1. protactinium(V) chloride in C2/c, no. 15: r2SCAN+rVV10 shifted to the HSE06 gap refractive index at long wavelengths 1.91, electronic permittivity 3.64, refractive index at 589 nm 1.98, birefringence at long wavelengths 0.032, birefringence at 589 nm 0.024, Abbe number 17
2. magnesium selenide in I4/m, no. 87: r2SCAN+rVV10 shifted to the HSE06 gap refractive index at long wavelengths 1.96, electronic permittivity 3.82, refractive index at 589 nm 2.03, birefringence at long wavelengths 0.003, birefringence at 589 nm 0.004, Abbe number 19 [experimental value: MgSe (rock salt, Fm-3m): refractive index 2.44 (at 589 nm), electronic permittivity 5.9]
3. KTbTe₄ in P4/nbm, no. 125: r2SCAN+rVV10 shifted to the HSE06 gap refractive index at long wavelengths 3.07, electronic permittivity 9.44, refractive index at 589 nm 4.28, birefringence at long wavelengths 0.933, birefringence at 589 nm 2.305, onset of direct absorption at 1 per μm 1.88 eV
4. KHf₂(AsO₄)₃ in R3̄c, no. 167: r2SCAN shifted to the HSE06 gap refractive index at long wavelengths 1.67, electronic permittivity 2.81, refractive index at 589 nm 1.69, birefringence at long wavelengths 0.018, birefringence at 589 nm 0.018, Abbe number 51
5. CeSI in Pbca: r2SCAN+rVV10 shifted to the HSE06 gap refractive index at long wavelengths 2.25, electronic permittivity 5.05, refractive index at 589 nm 2.34, birefringence at long wavelengths 0.066, birefringence at 589 nm 0.079, Abbe number 16
6. K₂NaIrCl₆ in I4/m, no. 87: r2SCAN+rVV10 shifted to the HSE06 gap refractive index at long wavelengths 1.80, electronic permittivity 3.23, refractive index at 589 nm 1.83, birefringence at long wavelengths 0.004, birefringence at 589 nm 0.008, Abbe number 28
7. C₃₇H₂₈O₄ in I4̄, no. 82: r2SCAN+rVV10 shifted to the HSE06 gap refractive index at long wavelengths 1.79, electronic permittivity 3.20, refractive index at 589 nm 1.85, birefringence at long wavelengths 0.108, birefringence at 589 nm 0.121, Abbe number 16
8. Ag₃Cu₂PuO₆ in C2/m, no. 12: r2SCAN shifted to the HSE06 gap refractive index at long wavelengths 2.48, electronic permittivity 6.16, refractive index at 589 nm 2.73, birefringence at long wavelengths 0.368, birefringence at 589 nm 0.529, onset of direct absorption at 1 per μm 2.32 eV
9. Cs₂Pb₂Te₂Se in C2/m, no. 12: r2SCAN+rVV10 shifted to the HSE06 gap refractive index at long wavelengths 2.74, electronic permittivity 7.53, refractive index at 589 nm 3.38, birefringence at long wavelengths 0.393, birefringence at 589 nm 1.376, onset of direct absorption at 1 per μm 1.52 eV
10. Cs₃Te₂S in P6̄2m, no. 189: r2SCAN+rVV10 shifted to the HSE06 gap refractive index at long wavelengths 2.01, electronic permittivity 4.03, refractive index at 589 nm 2.14, birefringence at long wavelengths 0.406, birefringence at 589 nm 0.570, onset of direct absorption at 1 per μm 3.22 eV
11. Li₃CrCl₆ in R3̄, no. 148: r2SCAN+U shifted to the HSE06 gap refractive index at long wavelengths 1.80, electronic permittivity 3.23, refractive index at 589 nm 1.84, birefringence at long wavelengths 0.005, birefringence at 589 nm 0.006, Abbe number 25
12. Ag₂Ga₂SeS₃ in C2, no. 5: r2SCAN shifted to the HSE06 gap refractive index at long wavelengths 2.49, electronic permittivity 6.19, refractive index at 589 nm 2.73, birefringence at long wavelengths 0.071, birefringence at 589 nm 0.089, onset of direct absorption at 1 per μm 2.18 eV
13. Rb₂TlCaBr₅ in P4/mmm, no. 123: r2SCAN+rVV10 shifted to the HSE06 gap refractive index at long wavelengths 1.73, electronic permittivity 3.00, refractive index at 589 nm 1.78, birefringence at long wavelengths 0.037, birefringence at 589 nm 0.037, Abbe number 23
14. ZnBeTe2 in P-4m2: r2SCAN+rVV10 shifted to the HSE06 gap refractive index at long wavelengths 2.68, electronic permittivity 7.19, refractive index at 589 nm 2.88, birefringence at long wavelengths 0.019, birefringence at 589 nm 0.017, onset of direct absorption at 1 per μm 3.07 eV
15. Zn₂WMoN₄ in P6̄m2, no. 187: r2SCAN shifted to the HSE06 gap refractive index at long wavelengths 3.39, electronic permittivity 11.5, refractive index at 589 nm 3.81, birefringence at long wavelengths 0.586, birefringence at 589 nm 0.895, onset of direct absorption at 1 per μm 2.31 eV
16. KTlNiCl₆ in P3̄1c, no. 163: r2SCAN+U+rVV10 shifted to the HSE06 gap refractive index at long wavelengths 1.82, electronic permittivity 3.33, refractive index at 589 nm 1.88, birefringence at long wavelengths 0.054, birefringence at 589 nm 0.067, Abbe number 20